DFT results

compound; symmetry; theory; result
CaPdIrO₆; P-31c; r²SCAN; "mean phonon frequency (Ca) 197 cm-1; mean phonon frequency (Pd) 259 cm-1; mean phonon frequency (Ir) 194 cm-1; mean phonon frequency (O) 458 cm-1"
Nb₂RuPtSn₂; I-42d; r²SCAN; "mean phonon frequency (Nb) 187 cm-1; mean phonon frequency (Ru) 195 cm-1; mean phonon frequency (Pt) 130 cm-1; mean phonon frequency (Sn) 155 cm-1"
RbCuO; I4/mmm; r²SCAN; "mean phonon frequency (Rb) 83 cm-1; mean phonon frequency (Cu) 174 cm-1; mean phonon frequency (O) 402 cm-1"
SrCaAgBi; F-43m; r2SCAN+rVV10; "mean phonon frequency (Sr) 105 cm-1; mean phonon frequency (Ca) 135 cm-1; mean phonon frequency (Ag) 52 cm-1; mean phonon frequency (Bi) 66 cm-1"